- La2ScPt4Si3 in P-4m2: r2SCAN n(La 5d) per atom summed over filled states 2.2, mean energy of the filled lanthanum 5d states measured from the Fermi level -2.79 eV, n(La 4f) per atom summed over filled states 0.2, mean energy of the filled lanthanum 4f states measured from the Fermi level -2.34 eV, n(Sc 3d) per atom summed over filled states 1.8, mean energy of the filled scandium 3d states measured from the Fermi level -2.69 eV
- rock-salt BaSe in Fm-3m, No. 225, native Se interstitial (Se_i): HSE06 (remark: further charges may be stable) transition level (0/+2) above Ev 0.41 eV, transition level (0/+2) below Ec 2.39 eV, transition level (−2/0) above Ev 2.61 eV, transition level (−2/0) below Ec 0.20 eV